First-principles data

When MnFe₁₄Ge in Cmmm, orthorhombic is calculated with r²SCAN, the number of 3d electrons per manganese atom in filled states is 5.8, the occupied Mn 3d band centre relative to EF is -1.79 eV, the number of 3d electrons per iron atom in filled states is 6.8, the occupied Fe 3d band centre relative to EF is -2.34 eV, the number of 4s electrons per germanium atom in filled states is 1.5 and the occupied Ge 4s band centre relative to EF is -9.82 eV.